[r²SCAN] CoGeNi₂ (space group F4̄3m): volume of the unit cell = 175.5 Å³, number of atoms in the cell = 16, volume per atom = 10.97 Å³
[HSE06] RhBO3 (space group R-3c): volume of the unit cell (hexagonal axes, Z = 6) = 267.0 Å³
[PBE0] As₃In₅P₂ (space group I4̄m2): volume of the unit cell = 544.9 Å³, number of formula units Z = 2
[r²SCAN] B1 barium monoxide: volume of the unit cell = 170.4 Å³, number of atoms in the cell = 8
[r²SCAN] CeCuGeH (space group P3̄m1): volume of the unit cell (8 atoms) = 123.7 Å³
[GGA-PBEsol] strontium aluminum tantalate (Sr₂AlTaO₆) (space group P4/mmm): volume of the unit cell (Z = 1) = 120.1 Å³
[r²SCAN+rVV10] LiS₂Tb (space group R3̄m): volume of the unit cell (hexagonal axes) = 243.4 Å³, number of atoms in the cell = 12, volume per atom = 20.28 Å³
[r²SCAN] O₆PbSrTe₂ (space group P1): volume of the unit cell (Z = 1) = 182.5 Å³